Computed values

FePd₃B [Pm-3m, #221] | r²SCAN | magnetic moment: 0.00 μB/atom
MgZn₂BeO₄ [I-42m, #121] | HSE | magnetic moment: 0.00 μB/atom
TiOsFeAl [F-43m], +2.4% biaxial strain in the (001) plane | HSE12s | magnetic moment: 0.75 μB/atom
Mn3Ta2O8 [I41/a] | vdW-DF2 (remark: in its own antiferromagnetic order) | magnetic moment: 0.00 μB/atom
GaMoO₄ [I4₁md, #109] | r2SCAN+U | magnetic moment: 0.00 μB/atom
PbCu₂F₆ [C2/m, #12] | r2SCAN+U | magnetic moment: 0.00 μB/atom
B3 beryllium sulphide | r2SCAN+rVV10 | magnetic moment: 0.00 μB/atom
iron(II) carbodiimide [P-6m2, #187] | PBEsol+SOC | magnetic moment: 0.00 μB/atom